First-principles data

Compound & Space group & Functional & Net moment [μB per atom] \\
\hline
Co₅GaSc₅ & Cmcm, orthorhombic & r2SCAN & 0.00 \\
NpPa₂Rb₃Te₆ & C2/m, monoclinic & r2SCAN+rVV10 & 0.00 \\
NbO₁₀V₃ & P4, tetragonal & r2SCAN+U & 0.00 \\
Ba3RhPd & P21/m & r2SCAN & 0.07 \\